Simulation summary

Compound  Symmetry  Theory  Result
RbPbCo$_2$Cl$_8$  No. 148  r2SCAN+U+rVV10  energy above hull 99 meV/atom; states at Fermi level 0.42 per eV per atom; unenhanced Sommerfeld coefficient 11.9 mJ/(mol K²); density 3.58 g/cm³; formation energy with spin-orbit coupling -1.165 eV/atom
GeTa$_3$S$_6$  No. 193  r²SCAN  energy above hull 0.0 meV/atom; cohesive energy 5.63 eV/atom; states at Fermi level 0.25 per eV per atom; unenhanced Sommerfeld coefficient 5.9 mJ/(mol K²); density 6.81 g/cm³; formation energy with spin-orbit coupling -1.075 eV/atom